Calculated properties

With GGA-PBEsol, we obtain for Ag2InGaO4 in P-31m, #162 a median energy of the optical transitions of 4.926 eV and an energy relative to the P-3m1 order of -26.42 meV/atom.